Computed values

DFT-r2SCAN run on NiNa2Se2 (C2/m, #12) finished: largest atomic moment = 1.23 μB, magnetisation = 0.00 T, lead of parallel spins over the best other order = -49 meV per magnetic atom
DFT-r2SCAN run on GaCuCo (P4mm, #99) finished: formation energy = -0.08 eV per atom
PBEsol, Reuss's bound at 300 K run on OsCa2H6 (Fm-3m, #225) finished: Reuss bulk modulus at 300 K by PBEsol = 56 GPa
r²SCAN+rVV10 run on Ba2InSbO6 (Fm-3m) finished: volume = 14.1 Å³ per atom
DFT-PBEsol run on ordered Sc0.5Al0.5N (P-4m2, #115) finished: lowest optical phonon at the zone centre (negative if imaginary) = 268.6 cm⁻¹, mean electronic relative permittivity = 5.971, long-wavelength refractive index (mean over directions) = 2.444, birefringence (extraordinary less ordinary index) = 0.037
DFT-r2SCAN run on Re2SrN4 (Cmm2, #35), species: H2O, start: crystal finished: mass that the first step takes up as H2O = 7.0 %
DFT-r2SCAN run on Fe4Cs6O9 (C2, #5) finished: density = 4.89 g/cm³, cohesive energy = 4.23 eV/atom
DFT (LDA) run on TiZrHf2O8 (Cmmm, #65), neutral O vacancy (V_O) (next to 2 Hf and 1 Zr), 24-atom cell finished: calculated widest gap near the Fermi level = 2.149 eV, calculated gap between filled and empty levels = 0.195 eV
DFT-PBEsol run on ordered In0.5Al0.5N (R3m, #160), -1% biaxial strain in the (0001) plane finished: transverse speed of sound in a polycrystal = 3.670 km/s, elastic Debye temperature = 524.2 K
r²SCAN+rVV10 run on CaP3 (P-1, #2) finished: volume = 19.9 Å³ per atom
rSCAN run on rock-salt BaS (Fm-3m) finished: calculated smallest direct gap = 2.634 eV [expt.: smallest direct gap 3.94 eV (NaCl structure, 2 K, at X)]
VASP (HSE06 on PBE+U geometries) run on Al9Ga27N36 doped with arsenic finished: level above the valence edge = 0.7232 eV, DLTS peak temperature = 360 K, luminescence energy = 2.74 eV, radiative electron capture coefficient = 5.76 10⁻¹³ cm³/s